DFT results

La5AuSe8 in I-4
functional: r2SCAN+rVV10
in-plane (ab) electron effective mass: 0.53 m_0
electron mass parallel to the c-axis: 3.5 m_0

Hf₃Ge in P4₂/n, tetragonal
functional: r2SCAN
compression modulus: 130 GPa

YAl₃O₆ in C2/c, monoclinic, electrons as charge carriers
functional: HSE06+SOC
thermopower S with 1e+18 carriers/cm³ at 300 K: -397 uV/K
thermopower S with 1e+19 carriers/cm³ at 300 K: -207 uV/K
thermopower S with 1e+20 carriers/cm³ at 300 K: -66 uV/K

Ca₂Au₂Sb in Immm, orthorhombic
functional: r2SCAN+rVV10
compression modulus: 63 GPa

BiMgInBr₆ in P3̄1c, trigonal
functional: r2SCAN+SOC
valence-band spin splitting Δ_v: 0.00 meV
coefficient α of the SOC-induced valence-band spin splitting: 0.00 eV Å
conduction-band spin splitting: 0.00 meV
coefficient α of the linear-in-k spin splitting in the conduction band: 0.00 eV Å

Ba2(BO3)Br in P-3m1, O vacancy
functional: DD-RSH-CAM
remark: further charges may be stable
(1+/2+) level relative to the valence band maximum: 4.30 eV
(1+/2+) level's depth below the conduction band minimum: 2.58 eV
(0/1+) level relative to the valence band maximum: 4.83 eV
(0/1+) level's depth below the conduction band minimum: 2.05 eV

Sc₃MgO in Cm, monoclinic
functional: r2SCAN
absorptive part of the interband relative permittivity at 0.5 eV: 49
absorptive part of the interband relative permittivity at 0.75 eV: 40
absorptive part of the interband relative permittivity at 1 eV: 31
absorptive part of the interband relative permittivity at 1.25 eV: 28
absorptive part of the interband relative permittivity at 1.5 eV: 22
absorptive part of the interband relative permittivity at 2 eV: 15

Mg₁₇IrAl₁₁ in Cm, monoclinic
functional: r2SCAN
iridium 5d density of states at the Fermi energy per eV per iridium atom: 0.40
aluminum 3p density of states at the Fermi energy per eV per aluminum atom: 0.30

PbZrO₄ in I4₁/a, tetragonal, missing O atom (VO)
functional: r2SCAN with HSE06 band edges
remark: further charges may be stable
(0/2+) level relative to the valence band maximum: 2.10 eV
(0/2+) level's depth below the conduction band minimum: 0.88 eV

Sr₃CaNp₂N₆ in C2/m, monoclinic
functional: HSE06
theoretical min. direct gap: 1.93 eV

Sr6SnSiO2 in P4/mmm, 1 + 1 superlattice
functional: HSE06
average volume per atom: 26.4 Å^3/atom

Zr4C2BiP in P-6m2
functional: r2SCAN
reflectivity (450 nm): 39 %
reflectivity (550 nm): 54 %
reflectivity (633 nm): 56 %
reflectivity (650 nm): 56 %

Hg2CdS3 in Cmc21
functional: r2SCAN+SOC
remark: The undoped crystal's own electrons and holes change the coefficient by 10 μV/K or more up to 10¹⁸ per cm³ at 600 K and up to 10¹⁹ at 900 K, and the second set's often at heavier doping and lower temperature too. Those values, of which some even have their sign reversed, hang on the gap, and on giving electrons and holes the same relaxation time. r2SCAN usually makes a gap too narrow. HSE06 gives these bands a gap of 1.02 eV
σ/τ (undoped, 300 K): 0.00039 ×10¹⁸ per Ω m s
σ/τ (undoped, 600 K): 0.068 ×10¹⁸ per Ω m s
σ/τ (undoped, 900 K): 0.46 ×10¹⁸ per Ω m s

LiHgTiNbO₆ in Pc, monoclinic
functional: HSE06
average volume per atom: 11.3 Å^3/atom

BaPtH₆ in R3̄m, rhombohedral
functional: r2SCAN
energy above the ground-state hull: 0.0 meV atom⁻¹
cohesive energy of the solid: 3.27 eV atom⁻¹
density ρ: 5.89 g/cm3
spin-orbit-corrected formation energy per atom: -0.554 eV atom⁻¹

Cu₂ZnGeSe₂S₂ in Fmm2, orthorhombic
functional: r2SCAN
B/G: 2.25
longitudinal sound velocity: 4.87 km s⁻¹
sound velocity v_T (shear mode): 2.57 km s⁻¹
average elastic wave velocity v_m: 2.87 km s⁻¹
Debye temperature: 315 K
amorphous limit of the lattice thermal conductivity: 0.75 W m-1 K-1